- N2 W1 Zn1 [P63mc, hexagonal]: MACE-MPA-0 (machine-learned potential) (remark: without LO-TO splitting) top zone-centre optical mode 721 cm^-1
- La1 Pd2 Sb2 Sr1 [P-3m1, trigonal]: SevenNet-l3i5 (machine-learned potential) (remark: without LO-TO splitting) top zone-centre optical mode 161 cm^-1
- Ga2Al2Sb2O9 [Pbam]: r2SCAN meta-GGA (remark: without LO-TO splitting) top zone-centre optical mode 890 cm^-1
- ordered ZnSe0.125Te0.875 [P3m1, trigonal]: Stillinger-Weber (force field) (remark: without LO-TO splitting) top zone-centre optical mode 302 cm^-1
- K2GaB5O10·4H2O [C2221, orthorhombic]: r2SCAN meta-GGA (remark: has imaginary modes; without LO-TO splitting) top zone-centre optical mode 3780 cm^-1
- NaBaAs [P4/nmm]: PET-OMat-S (machine-learned potential) (remark: without LO-TO splitting) top zone-centre optical mode 185 cm^-1
- Pb3Sn3S4Se2 [P3m1], +2% uniaxial strain along [0001], other dimensions held: r2SCAN meta-GGA (remark: without LO-TO splitting) top zone-centre optical mode 233 cm^-1
- ordered Sr0.5Ca0.5ZnCl4 [I-4, tetragonal], shear strain of +1.8% between the [001] and [110] directions: GGA-PBEsol (remark: without LO-TO splitting) top zone-centre optical mode 290 cm^-1